Calculated properties

Q: What does r2SCAN give for Pt3Cu2Zn (P-3m1)?
A: The average Bader charge of Pt is -0.50 e, the average Bader charge of Cu is 0.40 e and the average Bader charge of Zn is 0.70 e.

Q: What does r2SCAN give for Ba$_{3}$Rh$_{2}$Sn$_{2}$ (Pbcm, #57)?
A: The average Bader charge of Ba is 1.13 e, the average Bader charge of Rh is -1.04 e and the average Bader charge of Sn is -0.66 e.

Task: estimate the r2SCAN result for Ni$_{3}$AuGe$_{6}$ (R$\bar{3}$m, #166).
Answer: average Bader charge of Ni -0.29 e, average Bader charge of Au -0.49 e and average Bader charge of Ge 0.23 e

Task: estimate the r2SCAN result for CuAu$_{2}$Zn$_{8}$ (C2/m, #12).
Answer: average Bader charge of Cu -0.29 e, average Bader charge of Au -0.91 e and average Bader charge of Zn 0.26 e

Task: estimate the r2SCAN+rVV10 result for C$_{20}$H$_{13}$I (R$\bar{3}$, #148).
Answer: average Bader charge of C -0.03 e, average Bader charge of H 0.05 e and average Bader charge of I 0.05 e

Task: estimate the r2SCAN result for Ba2PtAuZn (P21/m).
Answer: average Bader charge of Ba 1.18 e, average Bader charge of Pt -1.23 e, average Bader charge of Au -1.29 e and average Bader charge of Zn 0.15 e

Q: What does r2SCAN+U give for Cs$_{2}$CrF$_{6}$ (Fm$\bar{3}$m, #225)?
A: The average Bader charge of Cs is 0.94 e, the average Bader charge of Cr is 2.31 e and the average Bader charge of F is -0.70 e.

Task: estimate the r2SCAN+U result for MgInPuCl6 (P-31c).
Answer: average Bader charge of Mg 1.74 e, average Bader charge of In 0.85 e, average Bader charge of Pu 2.07 e and average Bader charge of Cl -0.78 e

Task: estimate the r2SCAN result for VCr4Mn5 (P4/mmm).
Answer: average Bader charge of V 0.54 e, average Bader charge of Cr 0.15 e and average Bader charge of Mn -0.23 e

Task: estimate the r2SCAN result for BaLaZrN$_{3}$ (P2$_{1}$/m, #11).
Answer: average Bader charge of Ba 1.35 e, average Bader charge of La 1.79 e, average Bader charge of Zr 2.21 e and average Bader charge of N -1.79 e

Task: estimate the r2SCAN result for VMn$_{6}$Al$_{5}$ (Immm, #71).
Answer: average Bader charge of V 0.63 e, average Bader charge of Mn -0.53 e and average Bader charge of Al 0.50 e

Q: What does r2SCAN give for TiMo$_{2}$Ga$_{2}$ (P4/mbm, #127)?
A: The average Bader charge of Ti is 1.29 e, the average Bader charge of Mo is -0.02 e and the average Bader charge of Ga is -0.62 e.

Task: estimate the r2SCAN+U result for Fe$_{5}$Ti$_{3}$O$_{12}$ (P1, #1).
Answer: average Bader charge of Fe 1.66 e, average Bader charge of Ti 2.36 e and average Bader charge of O -1.28 e

Task: estimate the r2SCAN result for Ti$_{5}$Ir$_{3}$ (P6$_{3}$/mcm, #193).
Answer: average Bader charge of Ti 1.31 e and average Bader charge of Ir -2.19 e

Q: What does r2SCAN give for KHgScF$_{6}$ (P$\bar{3}$1c, #163)?
A: The average Bader charge of K is 0.92 e, the average Bader charge of Hg is 1.34 e, the average Bader charge of Sc is 2.24 e and the average Bader charge of F is -0.75 e.

Q: What does r2SCAN give for Ba$_{2}$Ir$_{3}$ (Cmce, #64)?
A: The average Bader charge of Ba is 1.20 e and the average Bader charge of Ir is -0.80 e.

Task: estimate the r2SCAN result for V$_{3}$Rh$_{2}$Ir (Cmmm, #65).
Answer: average Bader charge of V 1.11 e, average Bader charge of Rh -1.00 e and average Bader charge of Ir -1.31 e

Task: estimate the r2SCAN result for HfZrTiNi$_{3}$PdAs$_{4}$ (Pm, #6).
Answer: average Bader charge of Hf 1.71 e, average Bader charge of Zr 1.61 e, average Bader charge of Ti 1.43 e, average Bader charge of Ni -0.19 e, average Bader charge of Pd -0.59 e and average Bader charge of As -0.90 e

Task: estimate the r2SCAN result for perovskite PbRuO3 (Pnma).
Answer: average Bader charge of Pb 1.47 e, average Bader charge of Ru 1.82 e and average Bader charge of O -1.10 e

Q: What does r2SCAN give for Mg$_{2}$In (P$\bar{6}$2m, #189)?
A: The average Bader charge of Mg is 1.37 e and the average Bader charge of In is -2.74 e.

Q: What does r2SCAN give for Sr$_{3}$Mg$_{2}$Au$_{3}$Sn (Amm2, #38)?
A: The average Bader charge of Sr is 1.35 e, the average Bader charge of Mg is 1.32 e, the average Bader charge of Au is -1.97 e and the average Bader charge of Sn is -0.78 e.

Q: What does r2SCAN give for Y2NiGa10 (I4/mmm)?
A: The average Bader charge of Y is 1.66 e, the average Bader charge of Ni is -0.58 e and the average Bader charge of Ga is -0.27 e.

Task: estimate the r2SCAN+rVV10 result for K$_{2}$NiCrSe$_{4}$ (Fddd, #70).
Answer: average Bader charge of K 0.82 e, average Bader charge of Ni 0.41 e, average Bader charge of Cr 1.11 e and average Bader charge of Se -0.79 e

Q: What does r2SCAN give for BaTl$_{2}$ (P6$_{3}$/mmc, #194)?
A: The average Bader charge of Ba is 1.21 e and the average Bader charge of Tl is -0.61 e.